Q: What does DFT-LDA give for Fe4IrRhSi2 (iron iridium rhodium silicide) [P-4m2]?
A: The V/N is 11.5 Å³/atom.

Task: estimate the r2SCAN+rVV10 with HSE06 band edges result for Bi4O7(010) deposited on CaMg2Sb2(0001).
Answer: valence band offset (Bi4O7 relative to CaMg2Sb2) -1.55 eV and conduction band offset (Bi4O7 relative to CaMg2Sb2) -0.64 eV

Task: estimate the r2SCAN+U and HSE06 result for Ba3Mn2PtO9 (barium manganese platinum oxide) [R-3m].
Answer: frequency of the most intense IR-active phonon 516 cm^-1, integrated IR intensity (strongest peak) 4223 km/mol, combined IR intensity of all vibrational modes 14783 km/mol and highest infrared-active longitudinal optical mode frequency 737 cm^-1

Q: What does DFT (r2SCAN) give for ZnNbO3F [C2/m]?
A: The energy separation between the two highest valence bands is 0.37 eV.

Task: estimate the hybrid DFT (HSE06) result for Sc2SnTe4 (scandium tin telluride) [Pnma].
Answer: calculated direct band gap 1.33 eV, density 5.61 g/cm^3 and ΔE vs. competing phases 35 meV per atom

Q: What does DFT (r2SCAN) give for Y3Rh2In [P4/mmm] (remark: metallic, and in good metals electrons carry most of the heat)?
A: The electronic thermal conductivity at 300 K from the Wiedemann–Franz law (PBEsol) is 35 W/m·K, the bulk/shear modulus ratio is 2.87, the longitudinal acoustic velocity is 4.20 km/s, the shear sound velocity is 2.05 km/s, the v_m is 2.30 km/s, the Debye temperature (Θ_D) is 244 K and the κ_min is 0.58 W/m·K.

Q: What does PET-OMat-S (machine-learned potential) give for Y3MnFeSb3O14 [R-3m]?
A: The bulk modulus K is 155 GPa.

Q: What does r2SCAN+U+rVV10 give for CsYVCl6 (cesium yttrium vanadium chloride) [P312]?
A: The V/N is 32.8 Å³/atom.

Q: What does DFT (r2SCAN) give for C13H13N5O [P-1]?
A: The r2SCAN-calculated gap in the absence of spin-orbit effects is 3.48 eV.

Q: What does r2SCAN+rVV10 with HSE06 band edges give for Eu on Li's site in LiBaAs [P-6m2] (remark: further charges may be stable)?
A: The zero-phonon energy for hole capture at a centre of charge 0 is 0.68 eV, the Franck-Condon shift d_FC for capture of a hole by a center of charge 0 is 0.50 eV, the ⟨ħω⟩ (h⁺ capture, initial q = 0) is 13 meV, the Huang–Rhys factor S (lower bound, hole capture, q = 0) is 39.6 and the classical barrier for nonradiative hole capture in charge state 0 is 0.02 eV.

Task: estimate the DFT (r2SCAN) result for HfTiB3 (hafnium titanium boride) [Cmcm] (remark: metallic, and in good metals electrons carry most of the heat).
Answer: bulk/shear modulus ratio 1.13, longitudinal acoustic velocity 7.59 km/s, shear sound velocity 4.83 km/s, v_m 5.31 km/s, Debye temperature (Θ_D) 727 K and κ_min 2.0 W/m·K

Task: estimate the DFT (r2SCAN) result for intermetallic PrZn2Al2 [I4/mmm].
Answer: 298 K rms displacement ⟨u_c²⟩^(1/2) of praseodymium atoms 0.082 Å, root-mean-square displacement of praseodymium perpendicular to the c axis at 298 K 0.071 Å, 298 K rms displacement ⟨u_c²⟩^(1/2) of zinc atoms 0.087 Å, root-mean-square displacement of zinc perpendicular to the c axis at 298 K 0.089 Å, 298 K rms displacement ⟨u_c²⟩^(1/2) of aluminum atoms 0.086 Å and root-mean-square displacement of aluminum perpendicular to the c axis at 298 K 0.088 Å

Task: estimate the DFT (r2SCAN) result for Ca2La3Ir2 [C2/m].
Answer: imaginary part of the interband dielectric function at 0.5 eV 71, imaginary part of the interband dielectric function at 0.75 eV 40, imaginary part of the interband dielectric function at 1 eV 30, imaginary part of the interband dielectric function at 1.25 eV 27, imaginary part of the interband dielectric function at 1.5 eV 24 and imaginary part of the interband dielectric function at 2 eV 12

Task: estimate the DFT (r2SCAN) result for the intermetallic NbAl2 (013) surface [Pnma].
Answer: work function 4.51 eV

Task: estimate the r2SCAN with HSE06 band edges result for tin on the germanium site in GeSi7 [P-43m] (in the growth that favours it most).
Answer: energy of defect formation with the Fermi level at the gap centre 0.59 eV

Task: estimate the DFT (r2SCAN) result for LaPdAl4Ge2 [R-3m].
Answer: electric field gradient V_zz at La 1.72 ×10²¹ V/m², La quadrupolar asymmetry parameter η_Q 0.00, size of the La NMR quadrupolar coupling C_Q 8.58 MHz, frequency of the uppermost La NQR line 1.84 MHz, electric field gradient V_zz at Pd -1.77 ×10²¹ V/m² and Pd quadrupolar asymmetry parameter η_Q 0.00